Simulation summary

2H-WTe2 (space group P63/mmc), at 300 K | r2SCAN+rVV10 | median phonon group velocity (heat-carrying modes, minimum-κ direction): 0.88 km s⁻¹ | median heat-carrier lifetime in the least thermally conductive direction: 130 ps
YAg4Zn intermetallic (space group C2/m) | r2SCAN meta-GGA | plasma energy: 3.85 eV | Fermi-surface rms average of v_F: 5.47 ×10⁵ m/s | product of electrical resistivity ρ and carrier mean free path λ: 19.5 ×10⁻¹⁶ Ω m² | minimum unscreened plasma frequency: 3.30 eV | ω_p,max: 4.29 eV | product of bulk resistivity and mean free path (ρ_0λ) along the optimal axis: 16.5 ×10⁻¹⁶ Ω m²